| Formula | Symmetry | Theory | Remark | Result |
|---|---|---|---|---|
| La6Sn2C | Fm-3m | DFT-r2SCAN | - | volume of the unit cell (Z = 4) 1081 Å³ |
| SnCdSTe | Pmmn | MACE-MPA-0 (machine-learned potential) | - | volume of the unit cell (Z = 2) 215.6 Å³; volume per atom 26.95 Å³ |
| HfFe4Zr | F-43m | r2SCAN+rVV10 | - | volume of the unit cell (24 atoms) 348.7 Å³ |
| zinc-blende ZnSe | - | Stillinger-Weber (force field) | - | volume of the unit cell (8 atoms) 182.2 Å³ |
| RbMnCl3 | Pm-3m | r2SCAN+U+rVV10 | - | volume of the unit cell (5 atoms) 127.7 Å³ |
| LiH3O2 | C2/m | PET-OMat-S+D3(BJ) (machine-learned potential) | - | volume of the unit cell (Z = 4) 177.7 Å³ |
| Ba3ScO | Pm-3m | DFT-PBEsol | - | volume of the unit cell 165.0 Å³; number of atoms in the cell 5; volume per atom 33.01 Å³ |
| Mg2SSe | P4/mmm | DFT-r2SCAN | - | volume of the unit cell 75.87 Å³; number of formula units Z 1; volume per atom 18.97 Å³ |
| SnSiO4 | C2 | DFT-PBE | - | volume of the unit cell 441.9 Å³; number of formula units Z 4; volume per atom 18.41 Å³ |
| Fe9Se4S4 | I4/mmm | DFT-PBEsol | doubtful | volume of the unit cell (Z = 2) 490.5 Å³ |
| Ba3In2Al | P21/c | DFT-r2SCAN | - | volume of the unit cell 942.5 Å³; number of formula units Z 4 |
| NbNiCuIn | F-43m | DFT (LDA) | - | volume of the unit cell (16 atoms) 226.6 Å³; volume per atom 14.17 Å³ |
| AlNb2GaSb2 | P-4m2 | DFT-r2SCAN | - | volume of the unit cell 116.6 Å³; number of formula units Z 1 |
| PrRhC2 | Amm2 | DFT-r2SCAN | - | volume of the unit cell (8 atoms) 117.5 Å³; volume per atom 14.69 Å³ |
| YRu2Ge2 | I4/mmm | DFT-r2SCAN | - | volume of the unit cell 176.4 Å³; number of formula units Z 2 |
| RbKHgSb | P-6m2 | SevenNet-l3i5 (machine-learned potential) | - | volume of the unit cell (Z = 2) 312.8 Å³ |
| Ga4AlN5 | C2/m | MACE-MPA-0 (machine-learned potential) | - | volume of the unit cell 189.0 Å³; number of formula units Z 2; volume per atom 9.451 Å³ |
| YPt3Ga2 | P6/mmm | DFT-r2SCAN | - | volume of the unit cell (Z = 1) 105.3 Å³ |
| Zr2Ni9Sb | P4/mmm | DFT-r2SCAN | - | volume of the unit cell (Z = 1) 152.9 Å³ |
| Hf4Ta8CuC10 | P2/m | DFT-r2SCAN | - | volume of the unit cell (23 atoms) 284.5 Å³; volume per atom 12.37 Å³ |
| Tm3Co8Sn4 | P63mc | DFT-PBE | - | volume of the unit cell 501.9 Å³; number of atoms in the cell 30 |
| Mg2GaAl2 | P2/m | DFT-r2SCAN | - | volume of the unit cell (5 atoms) 91.78 Å³ |
| InAlS2 | I4/mcm | DFT-HSE06 | - | volume of the unit cell 366.7 Å³; number of formula units Z 4 |
| In2GaBSb3P | Pmm2 | DFT-HSE06 | - | volume of the unit cell 211.2 Å³; number of atoms in the cell 8; volume per atom 26.40 Å³ |